Computed values

rocksalt INa, electrons
functional: r2SCAN with spin–orbit coupling
Seebeck coefficient (1e+18 cm⁻³ doping, 300 K): -330 μV/K
Seebeck coefficient (1e+19 cm⁻³ doping, 300 K): -149 μV/K
Seebeck coefficient (1e+20 cm⁻³ doping, 300 K): -40 μV/K

CsAgPuSeS2 [P21/m]
functional: r2SCAN+rVV10
mean atoms-in-molecules (AIM) charge on Cs: 0.81 e
mean atoms-in-molecules (AIM) charge on Ag: 0.25 e
mean atoms-in-molecules (AIM) charge on Pu: 1.91 e
mean atoms-in-molecules (AIM) charge on Se: -0.79 e
mean atoms-in-molecules (AIM) charge on S: -1.09 e

AgInSiS4 [I-4]
functional: r2SCAN meta-GGA
density: 3.71 g/cm³
formation energy ΔEcp relative to the most competing phases: 2 meV/atom
cohesive energy Ec: 3.77 eV per atom

antiperovskite La3InO [Pm-3m]
functional: r2SCAN+rVV10
partial DOS of La 5d states at EF per eV and La atom: 0.68
partial DOS of La 4f states at EF per eV and La atom: 0.10
partial DOS of In 5s states at EF per eV and In atom: 0.005
partial DOS of In 5p states at EF per eV and In atom: 0.084
partial DOS of O 2p states at EF per eV and O atom: 0.029